First-principles data

compound & theory & magnetic moment [μB/atom] \\
\hline
orthorhombic Mo$_2$C & DFT-r2SCAN & 0.00 \\